Calculated properties

With r²SCAN, we obtain for rock-salt USb a volume of the unit cell of 256.7 Å³ and a number of atoms in the cell of 8.
Calculations on Mn2CoGa (space group P4mm) with r²SCAN yield a volume of the unit cell of 51.65 Å³ and a number of atoms in the cell of 4.
With r2SCAN+rVV10, we obtain for orthorhombic PbTiSe₃ (space group Pnma) a volume of the unit cell (20 atoms) of 491.6 Å³.
With r²SCAN, we obtain for tetragonal ordered Hf₀.₂₅Zr₀.₅Ti₀.₂₅N (space group P4/mmm) a volume of the unit cell of 91.19 Å³ and a number of atoms in the cell of 8.
Calculations on tetragonal NaCuHgSnTe₄ (space group I4̄) with r²SCAN yield a volume of the unit cell of 542.8 Å³, a number of formula units Z of 2 and a volume per atom of 33.93 Å³.
With r²SCAN, we obtain for Na3WO3F3 (space group R3) a volume of the unit cell (hexagonal axes) of 395.4 Å³ and a number of atoms in the cell of 30.
Calculations on tetragonal AgInSe₂ with r²SCAN yield a volume of the unit cell of 448.8 Å³, a number of formula units Z of 4 and a volume per atom of 28.05 Å³.
With r2SCAN+rVV10, we obtain for triclinic FeScGeSe₅ (space group P1̄) a volume of the unit cell of 838.4 Å³, a number of formula units Z of 4 and a volume per atom of 26.20 Å³.
Calculations on hexagonal FeSb (space group P6₃/mmc) with CHGNet 0.3.0 (machine-learned potential) yield a volume of the unit cell (Z = 2) of 70.60 Å³.
With r2SCAN+SOC, we obtain for orthorhombic NbZr₃C₂N₂ (space group Cmmm) a volume of the unit cell (16 atoms) of 193.5 Å³.
With r²SCAN, we obtain for cubic perovskite SrTiO₃ a volume of the unit cell (Z = 1) of 59.93 Å³.
With r2SCAN+rVV10, we obtain for monoclinic ordered CdIn₂SnAs₀.₂₅P₃.₇₅ (space group Cm) a volume of the unit cell (64 atoms) of 1633 Å³.